crystal & space group & method & real part ε$_1$ of the complex permittivity for 633 nm light & optical dielectric constant (imaginary part, 633 nm) \\
\hline
SrCuAg & I-4m2 & r2SCAN & -8.7 & 14 \\
SrVP & P4/nmm & r2SCAN+rVV10 & 4.7 & 12 \\
ZnGa6Sn & P4/mmm & r2SCAN & -57 & 21 \\
BaCa2LaRh & P4/mmm & r2SCAN & -1.5 & 13 \\
MnCoCuGa & F-43m & r2SCAN & -3.9 & 13 \\
La$_6$Sn$_2$CO & Fm-3m & r2SCAN & 6.4 & 15 \\
CaBi$_3$ & P-1 & r2SCAN+rVV10 & -3.2 & 29 \\
NiZn2 & Cmcm & r2SCAN & -5.1 & 14 \\
MgCu2Al & P63/mmc & r2SCAN & -4.5 & 30 \\
HfTi & Cmcm & r2SCAN & -3.2 & 29 \\
Zr$_3$Cu$_4$ & I4/mmm & r2SCAN & 3.9 & 26 \\
LaAgZnGa$_2$ & I-4m2 & r2SCAN & 1.4 & 17 \\
MoCr$_2$Ga & P4$_2$/mmc & r2SCAN & 5.3 & 20 \\
Mg3ZnGa & C2/m & r2SCAN & -16 & 35 \\
La6RhAg5 & Cmmm & r2SCAN & 1.4 & 14 \\
Ta$_3$Mo & Immm & r2SCAN & -1.6 & 18 \\
Zr4Cu3P8 & P-4m2 & r2SCAN & 3.7 & 22 \\
TbRhSi3 & I4mm & r2SCAN & -0.37 & 24 \\
AgAu$_6$Al$_2$ & Amm2 & r2SCAN & -17 & 17 \\
Ti$_3$Ru$_4$Ga & Pmmm & r2SCAN & 22 & 33 \\
CuCo$_2$Se$_4$ & C2/m & r2SCAN & 3.2 & 24 \\
Sr$_2$Pt$_7$AlAs$_3$ & I-4m2 & r2SCAN & -0.40 & 19 \\
Pd$_2$Pt$_3$Cu$_4$ & C2/m & r2SCAN & -13 & 22 \\
Ba2IrZn3Sn4 & P-4m2 & r2SCAN & -4.9 & 18 \\